With r²SCAN+rVV10, we obtain for germanium-antimony-selenium glass (40 at.% Ge, 29 at.% Sb and 31 at.% Se) (remark: a learned potential made the glass) a density of 5.33 g/cm³.

With r2SCAN meta-GGA, we obtain for Li₆Ba₈Mg₂NF₂₃ (Imm2) a density of 5.17 g/cm³, an energy above competing phases of 45 meV/atom and a cohesive energy of 4.99 eV/atom.

Calculations on TaRe₂B (Cmcm) with r2SCAN meta-GGA yield a density of 17.93 g/cm³, an energy above competing phases of 20 meV/atom, a cohesive energy of 7.78 eV/atom and a states at Fermi level of 0.25 per eV per atom.

Calculations on Al₂₀.₂Si₂₀.₂O₃₆.₉N₂₂.₆ glass with r²SCAN+rVV10 (remark: a learned potential made the glass) yield a density of 2.92 g/cm³.

With r2SCAN meta-GGA, we obtain for YZn2 (Imma) a density of 6.17 g/cm³, an energy above competing phases of -50 meV/atom, a cohesive energy of 2.81 eV/atom and a states at Fermi level of 0.52 per eV per atom.

With r2SCAN meta-GGA, we obtain for Zr₂WRe₃ (P6₃/mmc) a density of 14.47 g/cm³, an energy above competing phases of 9 meV/atom, a cohesive energy of 7.34 eV/atom and a states at Fermi level of 0.87 per eV per atom.

With r2SCAN meta-GGA, we obtain for NbZn₂Ga (P4₂/mmc) a density of 8.14 g/cm³, an energy above competing phases of -25 meV/atom, a cohesive energy of 3.37 eV/atom and a states at Fermi level of 0.21 per eV per atom.

With r2SCAN meta-GGA, we obtain for Sc3AsN (Cmcm) a density of 4.52 g/cm³, an energy above competing phases of 42 meV/atom, a cohesive energy of 5.45 eV/atom and a states at Fermi level of 0.62 per eV per atom.

With r2SCAN meta-GGA, we obtain for Mg9PdSi10P20 (I-4) a density of 2.48 g/cm³, an energy above competing phases of 25 meV/atom and a cohesive energy of 3.84 eV/atom.

With r2SCAN meta-GGA, we obtain for Pb₃GeSn₂ (P3m1) a density of 7.074 g/cm³, a mean distance to the nearest neighbour of 2.806 Å, a lattice constant a of 4.677 Å, a lattice constant c of 11.55 Å and a mean distance from the Pb site to its 4 nearest neighbours of 2.903 Å.

With r2SCAN meta-GGA, we obtain for MgTeO₄ (P2/c) a density of 5.43 g/cm³, an energy above competing phases of -54 meV/atom and a cohesive energy of 4.33 eV/atom.

With r2SCAN meta-GGA, we obtain for Zn₃GeO₅ (C2/m) a density of 6.17 g/cm³, an energy above competing phases of 92 meV/atom and a cohesive energy of 4.13 eV/atom.